When tetragonal Al$_2$SbP (space group P$\bar{4}$m2) is calculated with PET-OMat-S (machine-learned potential), the formation energy referenced to the F$\bar{4}$3m phases of AlP and AlSb is 66.34 meV atom⁻¹.